Formula; Symmetry; Method; Cell volume V [Å³]; Number of atoms in the cell
Ta₇Se₁₂; C2/m; r2SCAN+D3(BJ); 794.5; 38